Calculated properties

[HSE06 hybrid DFT] TaPd4 in I4/m: volume of the unit cell (10 atoms) = 151.6 Å³
[PW91] InBP2 in P-4m2: unit-cell volume (Z = 1) = 73.82 Å³, volume per atom = 18.46 Å³
[r2SCAN+rVV10] K2ThCl6 in C2/c: unit cell volume (Z = 4) = 977.0 Å³
[r2SCAN meta-GGA] Ti3N2O3 in Cm: conventional cell volume (32 atoms) = 366.0 Å³, volume per atom = 11.44 Å³
[PET-OMat-S (machine-learned potential)] Ga2PAs in P3m1: unit cell volume (4 atoms) = 89.25 Å³, volume per atom = 22.31 Å³
[PBE+D3] trigonal Te in P3221: unit cell volume (3 atoms) = 99.35 Å³, volume per atom = 33.12 Å³
[DFT (PBEsol)] rock-salt SrTe in Fm-3m: unit cell volume (8 atoms) = 289.4 Å³
[r2SCAN meta-GGA] Ba3IrO6 in R-3c: unit cell volume (hexagonal axes) = 1067 Å³, number of formula units Z = 6
[DFT (PBEsol)] Mg8SSe7 in P3m1: cell volume = 410.6 Å³, number of formula units Z = 1, volume per atom = 25.66 Å³
[r2SCAN meta-GGA] Ba2CaIrO6 in Fm-3m: cell volume (Z = 4) = 586.4 Å³
[r2SCAN+rVV10] ThTe2I2 in C2/m: unit cell volume = 802.0 Å³, number of atoms in the cell = 20, volume per atom = 40.10 Å³
[DFT-LDA] Al2BiSbO8 in Cmmm: unit cell volume (24 atoms) = 250.1 Å³
[r2SCAN meta-GGA] Ba2HfSnO6 in Fm-3m: volume of the unit cell = 572.8 Å³, number of formula units Z = 4
[r2SCAN meta-GGA] InAu2Sb3 in Imm2: cell volume V = 336.7 Å³, number of atoms in the cell = 12
[r2SCAN meta-GGA] UCuSb2 in P4/nmm: cell volume (8 atoms) = 184.5 Å³
[r2SCAN meta-GGA] A15 Nb3Pt in Pm-3n: volume of the conventional unit cell (8 atoms) = 138.1 Å³, volume per atom = 17.26 Å³
[r2SCAN meta-GGA] BaSrHf2O6 in Cmmm: cell volume V = 282.1 Å³, number of atoms in the cell = 20, volume per atom = 14.11 Å³
[MACE-MPA-0 (machine-learned potential)] TaRhCu2Ni2 in Imm2: cell volume V = 151.0 Å³, number of atoms in the cell = 12, volume per atom = 12.59 Å³
[HSE06+D3] ScSb3Se4S2 in Pm: unit-cell volume = 262.4 Å³, number of atoms in the cell = 10
[DFT (PBEsol)] MnCoPt6 in P4/mmm: unit cell volume = 114.5 Å³, number of atoms in the cell = 8
[r2SCAN meta-GGA] Li7Mn4Te8 in P3m1: conventional cell volume = 459.8 Å³, number of atoms in the cell = 19, volume per atom = 24.20 Å³
[SevenNet-l3i5 (machine-learned potential)] GeSb2Se2Te2 in R-3m: cell volume (hexagonal axes) = 585.7 Å³, number of formula units Z = 3, volume per atom = 27.89 Å³
[SevenNet-l3i5 (machine-learned potential)] TaWC2 in P4/mmm: unit-cell volume = 43.72 Å³, number of formula units Z = 1
[r2SCAN+rVV10] CaBe4SnO7 in P63mc: cell volume (26 atoms) = 232.4 Å³